DFT results

strontium vanadate fluorapatite (V3Sr5O12F), O vacancy, 6h site at (0.53, 0.13, 0.25) | r2SCAN with HSE06 band edges (remark: further charges may be stable) | luminescence band width at 300 K for capture of a hole by the defect with charge +1: 0.64 eV
Pd2BaSi (Pmmn, No. 59) | r²SCAN | perceptual lightness L*: 78 | CIELAB a*: -3 | b* value: 16 | chroma C*: 16
Sn3TiO8 (Immm, No. 71), +2% biaxial strain parallel to (001) | r²SCAN (remark: doubtful) | electron effective mass: 0.47 m_0
OsCu2CsCl8 (C2/m, No. 12) | r2SCAN+rVV10 | Cu spin moment magnitude (with SOC): 0.25 μ_B | Os spin moment magnitude (with SOC): 1.20 μ_B | total spin moment M_spin with spin–orbit coupling (SOC): 2.87 μB per formula unit
LiIn2TiCl6 (P-1) | r2SCAN+U | size of the In NMR quadrupolar coupling CQ: 24.7 MHz | highest pure quadrupole resonance frequency of indium: 3.96 MHz | Ti-site Vzz: 7.51 ×10²¹ V/m² | Ti quadrupolar asymmetry parameter ηQ: 0.06 | size of the Ti NMR quadrupolar coupling CQ: 44.8 MHz | highest pure quadrupole resonance frequency of titanium: 9.61 MHz
Sn4Au2Pd (R-3m, No. 166), under uniaxial strain of +1% in the [0001] direction | r2SCAN+SOC | volume: 22.9 Å^3/atom
Au5Al (C2/m) | r²SCAN | stiffness coefficient c11: 158 GPa | stiffness coefficient c12: 125 GPa | stiffness coefficient c13: 129 GPa | stiffness coefficient c22: 145 GPa | stiffness coefficient c23: 155 GPa | stiffness coefficient c33: 174 GPa
Mg3Si9B36C (R3m, No. 160) | r2SCAN with spin–orbit coupling (remark: The undoped crystal's own electrons and holes change the coefficient by 10 μV/K or more up to 10¹⁸ per cm³ at 900 K, and the second set's often at heavier doping and lower temperature too. Those values hang on the gap, and on giving electrons and holes the same relaxation time. r2SCAN usually makes a gap too narrow. HSE06 gives these bands a gap of 1.64 eV) | intrinsic a-axis thermopower at 600 K: -488 μV K⁻¹ | intrinsic a-axis thermopower at 900 K: -360 μV K⁻¹ | intrinsic Seebeck coefficient along the c axis at 600 K: -453 μV K⁻¹ | intrinsic Seebeck coefficient along the c axis at 900 K: -342 μV K⁻¹
CsInSb4 (Pnma) | r²SCAN | B0: 21 GPa
Ag6S2F3 (P-1, No. 2) | r²SCAN | plasma energy ħω_p: 1.82 eV | rms electron group velocity at EF: 2.50 ×10⁵ m/s | ρ·λ: 38.9 ×10⁻¹⁶ Ω m² | minimum plasma frequency: 1.25 eV | maximum plasma energy ħω_p: 2.25 eV | resistivity scaling figure of merit ρλ for the best axis: 26.8 ×10⁻¹⁶ Ω m²
Ti4Cu3O12 (Im-3, No. 204) | r²SCAN | site-averaged Cu spin moment (incl. induced contributions): 0.33 μ_B
Mg2PoS (I-42d, No. 122) | r2SCAN+rVV10 shifted to the HSE06 gap | theoretical absorption threshold measured from the band-gap energy: 0.15 eV | direct absorption onset at α = 10 μm⁻¹: 3.63 eV | 589 nm absorption coefficient due to k-conserving transitions: 0.00 per μm | maximum theoretical PV efficiency for a 0.5-micrometer-thick absorber (direct absorption only): 11.0 %